DFT results

compound  space group  case  functional  result  lab value
BaGe4O9  P321, no. 150  at 600 kelvin  r2SCAN  lattice thermal conductivity along the a axis 1.4 W/m·K; κ_lat (b axis) 1.4 W/m·K; lattice part of the thermal conductivity along c 3.2 W/m·K  -
PdCrTiO6  P42nm, no. 102  at 600 kelvin  r2SCAN  phononic part of the thermal conductivity 3.1 W/m·K; lattice thermal conductivity κ_pure of isotopically pure material 3.1 W/m·K; κph with boundary scattering for 100 nm grains 2.8 W/m·K; lattice thermal diffusivity 0.83 mm²/s; volumetric heat capacity at constant volume 3.74 MJ/(m³ K); heat-capacity-weighted anharmonic linewidth-to-frequency ratio in percent 6.7  -
Mg6MnO8  Fm-3m  at 300 K  r2SCAN+U  phononic part of the thermal conductivity 17 W/m·K; lattice thermal conductivity κ_pure of isotopically pure material 17 W/m·K; κph with boundary scattering for 100 nm grains 10 W/m·K; lattice thermal diffusivity 5.5 mm²/s; volumetric heat capacity at constant volume 3.07 MJ/(m³ K); heat-capacity-weighted anharmonic linewidth-to-frequency ratio in percent 0.88  -
Sr2GaSbSe5  Cmc21, no. 36  at 300 kelvin  r2SCAN+rVV10  phononic part of the thermal conductivity 1.1 W/m·K; lattice thermal conductivity κ_pure of isotopically pure material 1.1 W/m·K; κph with boundary scattering for 100 nm grains 0.95 W/m·K; lattice thermal diffusivity 0.74 mm²/s; volumetric heat capacity at constant volume 1.49 MJ/(m³ K); heat-capacity-weighted anharmonic linewidth-to-frequency ratio in percent 3.2  -
olivine-type Mg2SiSe4  -  at 600 kelvin  r2SCAN  phononic part of the thermal conductivity 1.5 W/m·K; lattice thermal conductivity κ_pure of isotopically pure material 1.5 W/m·K; κph with boundary scattering for 100 nm grains 1.2 W/m·K; lattice thermal diffusivity 0.85 mm²/s; volumetric heat capacity at constant volume 1.73 MJ/(m³ K); heat-capacity-weighted anharmonic linewidth-to-frequency ratio in percent 5.0  -
AlOCl  Pmmn  at 600 K  r2SCAN+rVV10  lattice thermal conductivity along the a axis 14 W/m·K; κ_lat (b axis) 12 W/m·K; lattice part of the thermal conductivity along c 1.8 W/m·K  -
CaSnB2S6  R-3, no. 148  at 300 kelvin  r2SCAN  phononic part of the thermal conductivity 2.5 W/m·K; lattice thermal conductivity κ_pure of isotopically pure material 2.5 W/m·K; κph with boundary scattering for 100 nm grains 1.7 W/m·K; lattice thermal diffusivity 1.5 mm²/s; volumetric heat capacity at constant volume 1.59 MJ/(m³ K); heat-capacity-weighted anharmonic linewidth-to-frequency ratio in percent 2.5  -
orthorhombic BaSi2  -  at 300 kelvin  r2SCAN  phononic part of the thermal conductivity 1.4 W/m·K; lattice thermal conductivity κ_pure of isotopically pure material 1.4 W/m·K; κph with boundary scattering for 100 nm grains 0.98 W/m·K; lattice thermal diffusivity 1.1 mm²/s; volumetric heat capacity at constant volume 1.28 MJ/(m³ K); heat-capacity-weighted anharmonic linewidth-to-frequency ratio in percent 2.4  thermal conductivity 1.55 W/(m K) (293 K, approximate)